Simulation summary

KO2Tl (R-3m), point defect N_O; r2SCAN with HSE06 band edges; (3+/2+) level relative to the valence band maximum: 1.06 eV; (3+/2+) level's depth below the conduction band minimum: 1.02 eV; (0/-) level relative to the valence band maximum: 1.52 eV; (0/-) level's depth below the conduction band minimum: 0.55 eV